DFT results

Compound  Space group  Case  Method  Calculated band gap [eV]
CuAu-ordered In0.5Al0.5As  P-4m2, #115  -  HSE06  1.53
GdAg2In  P4/mmm  P4/mmm order with 67% unlike pairs  HISS  0.00
GeSeBr2  Pnna, #52  -  HSE06  2.98
dehydroxylated pyrophyllite (Al2Si4O11)  P-1  -  HSE06+D3  6.15
AlBa2Te4  P2_1/m, #11  -  HISS  0.00
LiCdZnF6  P42nm  -  HSE06  0.00
NbSr3NaO6  R-3c, #167  -  HSE06  4.95
Ba8HfTi7O24  I4mm  -  HSE06  3.39